Formula; Symmetry; Method; Result
orthorhombic ScRhPdPt intermetallic; Pmmm, No. 47; r²SCAN; ρ × λ (worst axis) 8.52 ×10⁻¹⁶ Ω m²
orthorhombic copper aluminum silicide Cu₅Al₂Si; Pbam, No. 55; r²SCAN; ρ × λ (worst axis) 13.8 ×10⁻¹⁶ Ω m²
tetragonal lanthanum ruthenium silicide LaRuSi₃; I4mm, No. 107; r²SCAN; ρ × λ (worst axis) 20.8 ×10⁻¹⁶ Ω m²
tetragonal PdPt₅ intermetallic; P4/mmm, No. 123; r²SCAN; "ρ × λ (worst axis) 4.95 ×10⁻¹⁶ Ω m²; spin polarisation of the current -5 %"